Calculated properties

tetragonal SrMg₂Bi₂ (I4/mmm) / r²SCAN+rVV10 shifted to the HSE06 gap / refractive index at long wavelengths: 3.79 / electronic permittivity: 14.4 / refractive index at 589 nm: 4.62 / birefringence at long wavelengths: 0.750 / birefringence at 589 nm: 0.633 / onset of direct absorption at 1 per μm: 0.84 eV
trigonal SrYb(OH)₂Cl₂ (P3m1) / r²SCAN shifted to the HSE06 gap / refractive index at long wavelengths: 1.74 / electronic permittivity: 3.02 / refractive index at 589 nm: 1.81 / birefringence at long wavelengths: 0.008 / birefringence at 589 nm: 0.010 / onset of direct absorption at 1 per μm: 2.43 eV
triclinic C₁₄H₁₄IN₃O₂ (P1̄) / r²SCAN+rVV10 shifted to the HSE06 gap / refractive index at long wavelengths: 1.78 / electronic permittivity: 3.18 / refractive index at 589 nm: 1.83 / birefringence at long wavelengths: 0.255 / birefringence at 589 nm: 0.283 / Abbe number: 24
orthorhombic PbMn₃(PO₄)₃ (Imma) / r²SCAN+U shifted to the HSE06 gap / refractive index at long wavelengths: 1.92 / electronic permittivity: 3.68 / refractive index at 589 nm: 1.91 / birefringence at long wavelengths: 0.212 / birefringence at 589 nm: 0.320 / onset of direct absorption at 1 per μm: 1.60 eV